Computed values

Bi1 Mg1 O6 Sc2 in #146 was studied in DFT-r2SCAN, where its Bi 6s orbital occupancy per atom equals 1.5, its VBM-referenced center of mass of the occupied Bi 6s partial DOS equals -8.70 eV, its Bi 6p orbital occupancy per atom equals 1.2, its VBM-referenced center of mass of the occupied Bi 6p partial DOS equals -4.58 eV, its Sc 3d orbital occupancy per atom equals 1.2 and its VBM-referenced center of mass of the occupied Sc 3d partial DOS equals -3.43 eV.
Within r2SCAN+rVV10, Cd1 Cl6 Cs2 Ge1 in #225 is found to have an atomic volume of 28.7 Å³ per atom.
Within DFT-r2SCAN, CsBe4(BO3)3 in Pnma is found to have a cV(298 K) of 0.663 J/(g K).
Rb2Li2SiO4 in P-1 was studied in DFT-r2SCAN, where its atomic volume equals 14.2 Å³ per atom.
Within DFT-r2SCAN, Hf1 Mo1 Pt1 Zr1 in #99 is found to have a Hf 5d partial density of states at the Fermi level per eV per Hf atom of 0.45, a Zr 4d partial density of states at the Fermi level per eV per Zr atom of 0.46, a Mo 4d partial density of states at the Fermi level per eV per Mo atom of 1.11 and a Pt 5d partial density of states at the Fermi level per eV per Pt atom of 0.16.
S vacancy in Er2HfS5 in Pnma (site 8d at 0.1 0.04 0.66) was studied in r2SCAN with HSE06 band edges (remark: further charges may be stable), where its zero-phonon line for hole capture in charge state +1 equals 1.70 eV and its ⟨ħω⟩ (h⁺ capture, initial q = +1) equals 22 meV.
Cu1 N1 Ni3 in #221 was studied in DFT-r2SCAN, where its atomic volume equals 10.1 Å³ per atom.
Pt7 Si2 Sn1 in #139 was studied in DFT-r2SCAN, where its maximum ρλ over the transport axes equals 18.9 ×10⁻¹⁶ Ω m².
Hf1 Ni1 Pt1 in #129 was studied in DFT-r2SCAN, where its bulk elastic modulus equals 198 GPa.
A carbon-for-silicon substitution in O0.6364La0.1818Si0.1818 glass (mean across sites) was studied in DFT-r2SCAN (remark: the same calculation in HSE06 failed its lab check; a learned potential made the glass), where its E(+1/0) - E_VBM equals 0.33 eV, its E(0/-1) - E_VBM equals 4.06 eV, its E(-1/-2) - E_VBM equals 2.39 eV and its E(0/-2) - E_VBM equals 3.22 eV.
Within DFT-r2SCAN, CmZn3As3 in #148 is found to have an effective mass of electrons in the (001) plane of 0.34 m_0 and an electron effective mass along c of 1.7 m_0.
Ge4 Sc1 Ti6 in #166 was studied in DFT-r2SCAN, where its density of electronic states at εF equals 0.72 per eV per atom.
In6 Ni4 Y1 in #121 was studied in DFT-r2SCAN, where its density of electronic states at εF equals 0.28 per eV per atom.
the dolomite-type BaSn(BO3)2 (10-17) surface was studied in DFT-r2SCAN, where its surface energy σ equals 0.85 J/m2.
Within r2SCAN+rVV10, As1 La4 Sb2 Se1 in #10 is found to have a heat of formation of -1.80 eV atom⁻¹.
the Ga1 La2 Ni2 (100) surface in #127 (7.2 Å thick) was studied in DFT-r2SCAN, where its N(E) within ~0.2 eV of EF equals 0.670 states/eV per atom.
C10H20Cl2CuN4O10 in #2 was studied in r2SCAN+rVV10, where its E_above_hull equals 168 meV atom⁻¹, its atomization energy per atom equals 4.42 eV atom⁻¹ and its ρ equals 1.90 g/cm^3.
Within DFT-r2SCAN, Ge1 Na2 O3 in #36 is found to have a root-mean-square displacement of Na along one axis at 0 K of 0.064 Å, a root-mean-square displacement of Ge along one axis at 0 K of 0.037 Å and a root-mean-square displacement of O along one axis at 0 K of 0.061 Å.
Within r2SCAN+rVV10, Al1 I4 Li1 O12 in #2 is found to have an Al quadrupolar coupling constant CQ (absolute value) of 3.37 MHz and a frequency of the uppermost Al NQR line of 0.943 MHz.
Within Boltzmann equation in PBEsol, Ca2 S1 Te1 in #160 (temperature: 300, grain: 20) is found to have an average lattice thermal conductivity at 300 K from the Boltzmann transport equation (PBEsol) of 1.90 W/(m·K), a lowest directional κL at 300 K from the PBEsol phonon Boltzmann transport equation of 0.80 W/(m·K), a PBEsol-BTE phonon thermal conductivity anisotropy factor (maximum/minimum) at T = 300 K of 3.07, a mean relative phonon linewidth at 300 K (BTE, PBEsol) of 3.23 %, a ratio of off-diagonal to total phonon thermal conductivity at 300 K in a PBEsol BTE calculation of 4.75 % and an average lattice thermal conductivity for a grain size of 20 nm at 300 K (BTE, PBEsol) of 1.57 W/(m·K).
Ni4RuAl5 in P4/mmm was studied in DFT-r2SCAN, where its calculated Eg equals 0.00 eV.
Ba4 Se3 Te1 in #47 was studied in r2SCAN+rVV10, where its effective electron mass in the b direction equals 0.40 m_0, its electron m* (∥ a) equals 0.43 m_0 and its electron effective mass along c equals 0.43 m_0.
When InVO4 (phase not stated) is measured, the density is 4.61 g/cm³ (crystalline phase). InVO4 in C2/m was studied in DFT-r2SCAN, where its E_above_hull equals 112 meV atom⁻¹, its atomization energy per atom equals 5.24 eV atom⁻¹ and its ρ equals 4.86 g/cm^3.
the Fe2 Ga3 (10-10) surface in #164 (FeGa termination above FeGa and, on the other side, Ga termination above FeGa) was studied in DFT-r2SCAN, where its averaged surface energy E_surf equals 1.45 J/m2 and its mean tensile surface stress τ (in-plane average) equals 0.9 N/m.
Ba1 O9 S3 in #4 was studied in DFT-r2SCAN, where its maximum clamped-film piezoelectric constant e31,f equals 0.13 C m⁻² and its largest piezoelectric energy harvesting (PEH) figure of merit equals 0.33 GPa.
Within DFT-r2SCAN, Ir1 Pt4 Ti5 in #123 is found to have a Ti 3d partial density of states at the Fermi level per eV per Ti atom of 0.90, an Ir 5d partial density of states at the Fermi level per eV per Ir atom of 0.27 and a Pt 5d partial density of states at the Fermi level per eV per Pt atom of 0.21.
Au3 Cr2 Ni1 Pd2 in #69 was studied in SevenNet-0 (machine-learned potential), where its G_VRH equals 33.69 GPa, its Hill Young's modulus EH equals 93.91 GPa, its max. Γ phonon freq. (computed cell) equals 179.4 1/cm, its ν_VRH equals 0.394, its isotropic aggregate VP equals 3.880 km s⁻¹ and its isotropic aggregate VS equals 1.624 km s⁻¹.
B2 Ba1 Be2 O6 in #70 was studied in DFT-r2SCAN, where its calculated Eg^dir equals 6.39 eV.
Mg2 Se1 Te3 Zn2 in #160 was studied in WC, where its calculated Eg equals 1.37 eV.
Within r2SCAN+rVV10, Sc6SnBi2Te3 in C2/m is found to have an unscreened intraband plasma energy of 3.54 eV, an energy of the lowest plasmon mode of 15.87 eV, an αs (opaque sample) of 58 %, a visible light transmittance of a 10 nm film of 35 %, a hyperbolic window width of 0.00 eV and an interband ε2 averaged over 800–2500 nm of 8.7.
Within MACE-MPA-0 (machine-learned potential), Ag1 Cu1 Se4 Y2 in #8 is found to have a heat of formation of -1.21 eV atom⁻¹.
Within r2SCAN+rVV10 and r2SCAN, Ag1 In1 Mg2 Se4 in #121 is found to have a Fröhlich coupling constant α for electrons of 0.479, a stabilisation energy of the electron polaron of 15 meV, an electron effective mass including polaronic renormalisation of 0.18 m_0, a Fröhlich coupling constant α for holes of 1.15, a polaron binding energy for holes of 36 meV and an average ħω_LO of 31 meV.